Compound	Space group	Functional	Result
Rb2AuHCl6	I4/mmm	r2SCAN+rVV10	mean Bader charge (Rb) 0.89 e; mean Bader charge (Au) 0.83 e; mean Bader charge (H) 0.41 e; mean Bader charge (Cl) -0.50 e
Au5Sn	Cmmm	r²SCAN	mean Bader charge (Au) -0.17 e; mean Bader charge (Sn) 0.85 e
Pt3Te8	R-3	r2SCAN+rVV10	mean Bader charge (Pt) -0.46 e; mean Bader charge (Te) 0.17 e
GaSnCl3	R-3	r2SCAN+rVV10	mean Bader charge (Ga) 0.74 e; mean Bader charge (Sn) 1.31 e; mean Bader charge (Cl) -0.68 e
Sr(OH)At	Pnma	r²SCAN	mean Bader charge (Sr) 1.61 e; mean Bader charge (O) -1.37 e; mean Bader charge (H) 0.54 e; mean Bader charge (At) -0.78 e
Nb3Rh2Ir	P4/mmm	r²SCAN	mean Bader charge (Nb) 1.10 e; mean Bader charge (Rh) -1.04 e; mean Bader charge (Ir) -1.22 e
LaSiP	Cmcm	r²SCAN	mean Bader charge (La) 1.64 e; mean Bader charge (Si) 0.06 e; mean Bader charge (P) -1.70 e
YPdAsO	P4/nmm	r²SCAN	mean Bader charge (Y) 2.13 e; mean Bader charge (Pd) -0.27 e; mean Bader charge (As) -0.43 e; mean Bader charge (O) -1.43 e
ScCu3Ga2	P6_3/mmc	r²SCAN	mean Bader charge (Sc) 1.58 e; mean Bader charge (Cu) -0.50 e; mean Bader charge (Ga) -0.04 e
MgMn3O(PO4)3	P21/m	r2SCAN+U	mean Bader charge (Mg) 1.80 e; mean Bader charge (Mn) 1.91 e; mean Bader charge (P) 3.89 e; mean Bader charge (O) -1.48 e
Ta2FeNiSn2	I-42d	r²SCAN	mean Bader charge (Ta) 1.14 e; mean Bader charge (Fe) -0.96 e; mean Bader charge (Ni) -1.12 e; mean Bader charge (Sn) -0.10 e
NbW3Mo8	Cmmm	r²SCAN	mean Bader charge (Nb) 0.68 e; mean Bader charge (W) -0.10 e; mean Bader charge (Mo) -0.05 e
TiPt8Zn2	C2/m	r²SCAN	mean Bader charge (Ti) 1.70 e; mean Bader charge (Pt) -0.39 e; mean Bader charge (Zn) 0.71 e
SrPd4Ga8	I4/mmm	r²SCAN	mean Bader charge (Sr) 1.34 e; mean Bader charge (Pd) -0.68 e; mean Bader charge (Ga) 0.17 e
RbAcAu2Sb2	P-3m1	r2SCAN+rVV10	mean Bader charge (Rb) 0.77 e; mean Bader charge (Ac) 1.85 e; mean Bader charge (Au) -0.84 e; mean Bader charge (Sb) -0.47 e
KIn2TiBr6	P-1	r2SCAN+U+rVV10	mean Bader charge (K) 0.85 e; mean Bader charge (In) 0.74 e; mean Bader charge (Ti) 1.81 e; mean Bader charge (Br) -0.69 e